{"compound": "Li2TaNbO6", "space_group": "R3", "method": "r²SCAN", "computed band gap of the nonpolar reference structure [eV]": 3.30}